| formula | symmetry | case | method | remark | result | lab value |
|---|---|---|---|---|---|---|
| orthorhombic ZrAu₂AsP | Pmmn | - | PET-MAD, harmonic, at constant volume, on a structure that the potential relaxed and DFT didn't | - | harmonic phonon heat capacity at 298 K calculated with a machine-learned potential 118.5 J/(mol K) | - |
| tetragonal RhNi₃Cu₄ | I4/mmm | at 5 gigapascals | PBEsol+DMFT | - | Sommerfeld coefficient 68.208 mJ/(mol K²) | - |
| tetragonal Cu₃Zn₅ | P4/mmm | - | r²SCAN | - | formation energy relative to the convex hull 41 meV/atom; E_coh 2.46 eV/atom; DOS at EF 0.22 per eV per atom; γ_band 4.08 mJ/(mol K²); volumetric mass density 8.39 g/cc | - |
| monoclinic Ba₂N₂At | C2/c | - | r2SCAN+rVV10 | - | formation energy relative to the convex hull 0.0 meV/atom; DOS at EF 0.33 per eV per atom; γ_band 3.90 mJ/(mol K²); volumetric mass density 6.17 g/cc; formation energy with SOC -1.114 eV/atom | - |
| BiCrGeO6 | P42nm | - | r2SCAN+U | - | heat capacity at 50 K and constant volume 17.1 J/(mol K); heat capacity at 100 K and constant volume 57.6 J/(mol K); heat capacity at 200 K and constant volume 125.1 J/(mol K); heat capacity at 298 K and constant volume 164.7 J/(mol K); heat capacity at 600 K and constant volume 205.2 J/(mol K); heat capacity at 1000 K and constant volume 216.9 J/(mol K) | - |
| HfF4 | C2/c | - | r²SCAN | - | heat capacity at 50 K and constant volume 15.5 J/(mol K); heat capacity at 100 K and constant volume 45.5 J/(mol K); heat capacity at 200 K and constant volume 85.5 J/(mol K); heat capacity at 298 K and constant volume 103.0 J/(mol K); heat capacity at 600 K and constant volume 118.5 J/(mol K); heat capacity at 1000 K and constant volume 122.5 J/(mol K) | heat capacity 100.4 J/(mol K) (298.15 K) |
| BaZnGa | Imm2 | - | r²SCAN | - | formation energy relative to the convex hull 42 meV/atom; E_coh 2.49 eV/atom; DOS at EF 0.43 per eV per atom; γ_band 3.03 mJ/(mol K²); volumetric mass density 5.73 g/cc | - |
| GaAlPBi | P-4m2 | - | PBEsol | - | frequency of the lowest Γ-point optical mode (negative values denote imaginary frequencies) 34.26 cm-1; average linear thermal expansion coefficient at 300 K 5.453 ×10⁻⁶ K⁻¹; Gruneisen gamma at 300 K 0.648; Cp (300 K) 91.28 J/(mol K); entropy S at T = 298.15 K 133.32 J/(mol K) | - |
| orthorhombic NdAuAs₂ | Pnma | - | r²SCAN | 4f levels left out | formation energy relative to the convex hull 42 meV/atom; DOS at EF 0.11 per eV per atom; γ_band 1.08 mJ/(mol K²); volumetric mass density 9.29 g/cc; formation energy with SOC -0.866 eV/atom | - |
| Pt9Al2Sb | P4/mmm | - | r²SCAN | - | formation energy relative to the convex hull 28 meV/atom; E_coh 5.62 eV/atom; DOS at EF 0.44 per eV per atom; γ_band 12.6 mJ/(mol K²); volumetric mass density 17.42 g/cc; formation energy with SOC -0.521 eV/atom | - |
| Sr3CaRh | C2/m | - | r²SCAN | - | formation energy relative to the convex hull 28 meV/atom; E_coh 2.76 eV/atom; DOS at EF 0.58 per eV per atom; γ_band 6.80 mJ/(mol K²); volumetric mass density 3.36 g/cc | - |
| tetragonal Hf₄AlP | I422 | - | r²SCAN | - | formation energy relative to the convex hull 0.0 meV/atom; E_coh 6.16 eV/atom; DOS at EF 0.34 per eV per atom; γ_band 4.80 mJ/(mol K²); volumetric mass density 11.39 g/cc; formation energy with SOC -0.755 eV/atom | - |